| crystal | symmetry | method | result |
|---|---|---|---|
| trigonal EuCd2Sb2 | P-3m1 | r²SCAN+rVV10 | zz component of the Eu electric-field-gradient tensor in its principal axis system 1.68 ×10²¹ V/m²; EFG asymmetry parameter η at the Eu site 0.00; Eu quadrupolar coupling constant C_Q (absolute value) 36.7 MHz; highest zero-field quadrupole resonance frequency of the Eu nuclei 11.0 MHz; zz component of the Cd electric-field-gradient tensor in its principal axis system 0.87 ×10²¹ V/m²; EFG asymmetry parameter η at the Cd site 0.00 |
| rhombohedral KOsCl6 | R-3 | r²SCAN+rVV10 | zz component of the K electric-field-gradient tensor in its principal axis system -0.74 ×10²¹ V/m²; EFG asymmetry parameter η at the K site 0.00; K quadrupolar coupling constant C_Q (absolute value) 1.08 MHz; highest zero-field quadrupole resonance frequency of the K nuclei 0.541 MHz; zz component of the Cl electric-field-gradient tensor in its principal axis system 18.6 ×10²¹ V/m²; EFG asymmetry parameter η at the Cl site 0.07 |
| hexagonal Y3CuAl3Sn2 | P-62m | DFT-r2SCAN | zz component of the Y electric-field-gradient tensor in its principal axis system 1.46 ×10²¹ V/m²; EFG asymmetry parameter η at the Y site 0.38; zz component of the Cu electric-field-gradient tensor in its principal axis system -1.47 ×10²¹ V/m²; EFG asymmetry parameter η at the Cu site 0.00; Cu quadrupolar coupling constant C_Q (absolute value) 7.83 MHz; highest zero-field quadrupole resonance frequency of the Cu nuclei 3.92 MHz |
| monoclinic NiV2Se4 | C2/m | DFT-r2SCAN | zz component of the Ni electric-field-gradient tensor in its principal axis system 0.71 ×10²¹ V/m²; EFG asymmetry parameter η at the Ni site 0.91; Ni quadrupolar coupling constant C_Q (absolute value) 2.79 MHz; highest zero-field quadrupole resonance frequency of the Ni nuclei 1.57 MHz; zz component of the V electric-field-gradient tensor in its principal axis system 2.13 ×10²¹ V/m²; EFG asymmetry parameter η at the V site 0.01 |